Simulation summary

DFT (r2SCAN) gives PrAgPb (space group P63mc) a praseodymium 5d occupation number per atom of 2.2, a DOS-weighted average of E − E_F over occupied Pr 5d states of -2.24 eV, a silver 4d occupation number per atom of 9.8, a DOS-weighted average of E − E_F over occupied Ag 4d states of -5.25 eV, a lead 6s occupation number per atom of 1.5 and a DOS-weighted average of E − E_F over occupied Pb 6s states of -9.15 eV.
DFT (r2SCAN) gives Zr2TiZn2 (space group Cmmm) a zirconium 4d occupation number per atom of 3.4, a DOS-weighted average of E − E_F over occupied Zr 4d states of -1.43 eV, a titanium 3d occupation number per atom of 2.8, a DOS-weighted average of E − E_F over occupied Ti 3d states of -0.98 eV, a zinc 3d occupation number per atom of 9.9 and a DOS-weighted average of E − E_F over occupied Zn 3d states of -7.18 eV.
DFT (r2SCAN) gives Sc4ZnSnN2 (space group P-6m2) a scandium 3d occupation number per atom of 1.7, a DOS-weighted average of E − E_F over occupied Sc 3d states of -2.46 eV, a zinc 3d occupation number per atom of 10, a DOS-weighted average of E − E_F over occupied Zn 3d states of -7.00 eV, a tin 5s occupation number per atom of 1.5 and a DOS-weighted average of E − E_F over occupied Sn 5s states of -7.49 eV.
r2SCAN+rVV10 gives Rb3GePSe7 (space group P-1) a selenium 4p occupation number per atom of 4.6 and a Se 4p-band center vs. VBM (occupied states) of -1.96 eV.
DFT (r2SCAN) predicts that Y5Cu2Sn (space group I4/mcm) has an yttrium 4d occupation number per atom of 2.1, a DOS-weighted average of E − E_F over occupied Y 4d states of -1.47 eV, a copper 3d occupation number per atom of 9.7, a DOS-weighted average of E − E_F over occupied Cu 3d states of -3.25 eV, a tin 5s occupation number per atom of 1.3 and a DOS-weighted average of E − E_F over occupied Sn 5s states of -7.54 eV.
DFT (r2SCAN) predicts that LaMgAu4Al2 (space group R-3m) has a lanthanum 5d occupation number per atom of 2.2, a DOS-weighted average of E − E_F over occupied La 5d states of -2.42 eV, a lanthanum 4f occupation number per atom of 0.2, a DOS-weighted average of E − E_F over occupied La 4f states of -2.28 eV, a gold 5d occupation number per atom of 9.6 and a DOS-weighted average of E − E_F over occupied Au 5d states of -5.27 eV.
DFT (r2SCAN) predicts that rhombohedral BaTiO3 has a barium 5p occupation number per atom of 5.9, a Ba 5p-band center vs. VBM (occupied states) of -10.04 eV, a titanium 3d occupation number per atom of 2.0, a Ti 3d-band center vs. VBM (occupied states) of -2.80 eV, an oxygen 2p occupation number per atom of 5.1 and an O 2p-band center vs. VBM (occupied states) of -1.95 eV.
DFT (r2SCAN) gives ZrSnO4 (space group C2/c) an oxygen 2p occupation number per atom of 5.0 and an O 2p-band center vs. VBM (occupied states) of -2.20 eV.
DFT (r2SCAN) predicts that LaEuZr2O7 (space group Imma) has a lanthanum 5d occupation number per atom of 1.1, a La 5d-band center vs. VBM (occupied states) of -2.69 eV, a lanthanum 4f occupation number per atom of 0.2, a La 4f-band center vs. VBM (occupied states) of -1.61 eV, a europium 5d occupation number per atom of 1.1 and a Eu 5d-band center vs. VBM (occupied states) of -2.65 eV.
DFT (r2SCAN) gives Bi2InRhO6 (space group P2_1/c) a bismuth 6s occupation number per atom of 1.8, a Bi 6s-band center vs. VBM (occupied states) of -9.17 eV, a bismuth 6p occupation number per atom of 1.3, a Bi 6p-band center vs. VBM (occupied states) of -4.54 eV, an indium 5s occupation number per atom of 0.6 and an In 5s-band center vs. VBM (occupied states) of -6.48 eV.
DFT (r2SCAN) gives Co4NiIn5 (space group P4/mmm) a nickel 3d occupation number per atom of 9.0, a DOS-weighted average of E − E_F over occupied Ni 3d states of -1.83 eV, a cobalt 3d occupation number per atom of 8.0, a DOS-weighted average of E − E_F over occupied Co 3d states of -1.74 eV, an indium 5s occupation number per atom of 1.0 and a DOS-weighted average of E − E_F over occupied In 5s states of -6.70 eV.
DFT (r2SCAN) gives CuAu6In (space group Amm2) a copper 3d occupation number per atom of 9.8, a DOS-weighted average of E − E_F over occupied Cu 3d states of -2.47 eV, a gold 5d occupation number per atom of 9.7, a DOS-weighted average of E − E_F over occupied Au 5d states of -4.62 eV, an indium 5s occupation number per atom of 1.3 and a DOS-weighted average of E − E_F over occupied In 5s states of -6.42 eV.
DFT (r2SCAN) gives BaZn2Ga3 (space group P6/mmm) a barium 5p occupation number per atom of 6.0, a DOS-weighted average of E − E_F over occupied Ba 5p states of -13.75 eV, a zinc 3d occupation number per atom of 10, a DOS-weighted average of E − E_F over occupied Zn 3d states of -7.81 eV, a gallium 4s occupation number per atom of 1.4 and a DOS-weighted average of E − E_F over occupied Ga 4s states of -6.12 eV.
DFT (r2SCAN) gives Ti2MoTc3 (space group P4/mmm) a titanium 3d occupation number per atom of 2.8, a DOS-weighted average of E − E_F over occupied Ti 3d states of -1.91 eV, a molybdenum 4d occupation number per atom of 5.1, a DOS-weighted average of E − E_F over occupied Mo 4d states of -3.21 eV, a technetium 4d occupation number per atom of 6.2 and a DOS-weighted average of E − E_F over occupied Tc 4d states of -2.33 eV.
DFT (r2SCAN) gives Na3AlAs2 (space group Ibam) an aluminum 3p occupation number per atom of 1.9, an arsenic 4s occupation number per atom of 1.6, an As 4s-band center vs. VBM (occupied states) of -9.73 eV, an arsenic 4p occupation number per atom of 4.4 and an As 4p-band center vs. VBM (occupied states) of -1.56 eV.
r2SCAN+rVV10 gives C18H36I20N4 (space group P-1) a carbon 2p occupation number per atom of 2.9, a C 2p-band center vs. VBM (occupied states) of -5.74 eV, a hydrogen 1s occupation number per atom of 0.7, a H 1s-band center vs. VBM (occupied states) of -5.69 eV, a nitrogen 2p occupation number per atom of 2.7 and a N 2p-band center vs. VBM (occupied states) of -6.00 eV.
DFT (r2SCAN) gives Ti2NiPdCu2Ga2 (space group P-4m2) a titanium 3d occupation number per atom of 2.9, a DOS-weighted average of E − E_F over occupied Ti 3d states of -2.17 eV, a nickel 3d occupation number per atom of 8.8, a DOS-weighted average of E − E_F over occupied Ni 3d states of -2.19 eV, a palladium 4d occupation number per atom of 9.2 and a DOS-weighted average of E − E_F over occupied Pd 4d states of -3.99 eV.
DFT (r2SCAN) gives CrPd12Ga3 (space group P4/mmm) a chromium 3d occupation number per atom of 4.8, a DOS-weighted average of E − E_F over occupied Cr 3d states of -1.89 eV, a palladium 4d occupation number per atom of 9.3, a DOS-weighted average of E − E_F over occupied Pd 4d states of -2.75 eV, a gallium 4s occupation number per atom of 1.2 and a DOS-weighted average of E − E_F over occupied Ga 4s states of -6.47 eV.
DFT (r2SCAN) gives YbRu2O6 (space group P-31m) an oxygen 2p occupation number per atom of 4.8 and an O 2p-band center vs. VBM (occupied states) of -4.07 eV.
DFT (r2SCAN) gives La2IrPt (space group P2_1/m) a platinum 5d occupation number per atom of 9.0 and a DOS-weighted average of E − E_F over occupied Pt 5d states of -3.36 eV.
DFT (r2SCAN) predicts that Y3Ag3Zn8 (space group Immm) has an yttrium 4d occupation number per atom of 2.7, a DOS-weighted average of E − E_F over occupied Y 4d states of -2.10 eV, a silver 4d occupation number per atom of 9.8, a DOS-weighted average of E − E_F over occupied Ag 4d states of -5.12 eV, a zinc 3d occupation number per atom of 10 and a DOS-weighted average of E − E_F over occupied Zn 3d states of -7.48 eV.
DFT (r2SCAN) predicts that Mg2RhPd (space group P4/mmm) has a rhodium 4d occupation number per atom of 8.9, a DOS-weighted average of E − E_F over occupied Rh 4d states of -1.70 eV, a palladium 4d occupation number per atom of 9.6 and a DOS-weighted average of E − E_F over occupied Pd 4d states of -3.01 eV.
DFT (r2SCAN) gives Sc3ZrO6 (space group P2_1/m) a scandium 3d occupation number per atom of 1.2, a DOS-weighted average of E − E_F over occupied Sc 3d states of -6.48 eV, a zirconium 4d occupation number per atom of 2.1, a DOS-weighted average of E − E_F over occupied Zr 4d states of -5.49 eV, an oxygen 2p occupation number per atom of 5.0 and a DOS-weighted average of E − E_F over occupied O 2p states of -6.20 eV.
r2SCAN+U+rVV10 predicts that RbK2MnBr6 (space group P2_1/c) has a bromine 4p occupation number per atom of 5.6 and a Br 4p-band center vs. VBM (occupied states) of -1.45 eV.
DFT (r2SCAN) predicts that PrOs2B2 (space group Fddd) has a praseodymium 5d occupation number per atom of 2.0, a DOS-weighted average of E − E_F over occupied Pr 5d states of -2.71 eV, an osmium 5d occupation number per atom of 6.9, a DOS-weighted average of E − E_F over occupied Os 5d states of -2.83 eV, a boron 2p occupation number per atom of 2.5 and a DOS-weighted average of E − E_F over occupied B 2p states of -3.57 eV.
DFT (r2SCAN) gives Ba2TaO3N (space group Immm) a barium 5p occupation number per atom of 5.9, a Ba 5p-band center vs. VBM (occupied states) of -12.03 eV, a tantalum 5d occupation number per atom of 2.5, a Ta 5d-band center vs. VBM (occupied states) of -4.03 eV, an oxygen 2p occupation number per atom of 5.1 and an O 2p-band center vs. VBM (occupied states) of -3.28 eV.
r2SCAN+rVV10 gives Sr2CdSbP (space group Cmc21) a cadmium 4d occupation number per atom of 10, a Cd 4d-band center vs. VBM (occupied states) of -8.95 eV, an antimony 5s occupation number per atom of 1.8, a Sb 5s-band center vs. VBM (occupied states) of -8.69 eV, an antimony 5p occupation number per atom of 4.8 and a Sb 5p-band center vs. VBM (occupied states) of -1.64 eV.
r2SCAN+U gives CaFeV(P2O7)2 (space group P1) an oxygen 2p occupation number per atom of 5.1 and an O 2p-band center vs. VBM (occupied states) of -4.43 eV.
DFT (r2SCAN) predicts that LaY2In6 (space group P6/mmm) has a lanthanum 5d occupation number per atom of 2.4, a DOS-weighted average of E − E_F over occupied La 5d states of -1.96 eV, a lanthanum 4f occupation number per atom of 0.1, a DOS-weighted average of E − E_F over occupied La 4f states of -1.37 eV, an yttrium 4d occupation number per atom of 2.1 and a DOS-weighted average of E − E_F over occupied Y 4d states of -1.92 eV.
DFT (r2SCAN) predicts that Lu2Ti4O11 (space group C2/c) has an oxygen 2p occupation number per atom of 4.9 and an O 2p-band center vs. VBM (occupied states) of -2.00 eV.
DFT (r2SCAN) gives Heusler LuNi2Sn (space group Fm-3m) a tin 5s occupation number per atom of 1.3, a DOS-weighted average of E − E_F over occupied Sn 5s states of -8.52 eV, a tin 5p occupation number per atom of 3.1 and a DOS-weighted average of E − E_F over occupied Sn 5p states of -3.67 eV.
DFT (r2SCAN) gives MgTi2FeIr2Ga2 (space group P-4m2) a gallium 4s occupation number per atom of 1.2, a DOS-weighted average of E − E_F over occupied Ga 4s states of -7.73 eV, a gallium 4p occupation number per atom of 2.8 and a DOS-weighted average of E − E_F over occupied Ga 4p states of -3.67 eV.